When TaNb12Ir3 (Pmmm) is calculated with r2SCAN, the mean Bader charge on tantalum atoms is -0.51 e, the mean Bader charge on niobium atoms is 0.60 e and the mean Bader charge on iridium atoms is -2.25 e.